Calculated properties

C18H15CrNO3 (space group P-1), H vacancy, lattice site 2i, frac. coords [0.18, 0.81, 0.85] / r²SCAN+rVV10 with HSE06 band edges (remark: further charges may be stable) / (1-/0) acceptor level above the valence band: 3.20 eV / (1-/0) acceptor level below the conduction band: 0.77 eV
AlCu2InS4 (space group I-4), substitutional Sn impurity at the In site / r²SCAN with HSE06 band edges / (0/1+) donor level above the valence band: 1.32 eV / (0/1+) donor level below the conduction band: 0.74 eV / (1-/0) acceptor level above the valence band: 1.72 eV / (1-/0) acceptor level below the conduction band: 0.34 eV
Ca2FN (space group Fd-3m), substitutional Mn impurity at the Ca site / r²SCAN with HSE06 band edges / (2+/3+) triple donor level above the valence band: 0.01 eV / (2+/3+) triple donor level below the conduction band: 2.99 eV / (1+/2+) double donor level above the valence band: 1.30 eV / (1+/2+) double donor level below the conduction band: 1.70 eV / (0/1+) donor level above the valence band: 1.65 eV / (0/1+) donor level below the conduction band: 1.35 eV
CuInMg2S4 (space group I-42m), substitutional N impurity at the S site / r²SCAN with HSE06 band edges (remark: further charges may be stable) / (1-/0) acceptor level above the valence band: 1.01 eV / (1-/0) acceptor level below the conduction band: 1.39 eV
O0.5556Na0.2222Si0.2222 glass, substitutional Ce impurity at the Si site, avg. over sites / r²SCAN (remark: the same calculation in HSE06 failed its lab check; a learned potential made the glass) / (0/1+) donor level above the valence band: -0.20 eV / (1-/0) acceptor level above the valence band: 2.70 eV
Cu2MgS4Ti (space group I-42m), substitutional Ni impurity at the Mg site / HSE / (1-/0) acceptor level above the valence band: 1.23 eV / (1-/0) acceptor level below the conduction band: 0.72 eV
As4Cd2GeSi (space group I-4), substitutional Al impurity at the Si site / HSE / (1-/0) acceptor level above the valence band: 0.02 eV / (1-/0) acceptor level below the conduction band: 0.99 eV
t-Te, interstitial Cu / DD-RSH-CAM / (0/1+) donor level above the valence band: 0.45 eV / (0/1+) donor level below the conduction band: 0.00 eV